DFT results

| Crystal | Space group | Functional | Result |
|---|---|---|---|
| LiCo$_2$BS$_4$ | I$\bar{4}$, tetragonal | r2SCAN meta-GGA | unit cell volume (Z = 2) 330.1 Å³ |
| NaBiSe2 | I41/amd | DFT-LDA | unit cell volume (Z = 4) 401.0 Å³ |